Computed values

Formula, Symmetry, Functional, Result
La2GeS5, P21/c, r²SCAN, elastic constant C11 91.8 GPa; elastic constant C12 49.8 GPa; elastic constant C13 36.0 GPa; elastic constant C22 109 GPa; elastic constant C23 35.2 GPa; elastic constant C33 95.3 GPa
CaMn₂As₂, P3̄m1, r²SCAN, magnitude of the Mn quadrupole coupling constant 9.03 MHz; highest ν_NQR(Mn) 2.71 MHz; electric field gradient V_zz at As -0.57 ×10²¹ V/m²; arsenic electric field gradient (EFG) asymmetry parameter 0.00; magnitude of the As quadrupole coupling constant 4.30 MHz; highest ν_NQR(As) 2.15 MHz
I4mm BaSrTi2O6(110) [perovskite (100)] on F-43m CdS(110), -, r²SCAN+rVV10 with HSE06 band edges, valence band offset of BaSrTi₂O₆ with respect to CdS -1.45 eV; conduction band offset of BaSrTi₂O₆ with respect to CdS -0.26 eV
CaTaRh₂, P4/mmm, r²SCAN, maximum ρλ over the transport axes 13.5 ×10⁻¹⁶ Ω m²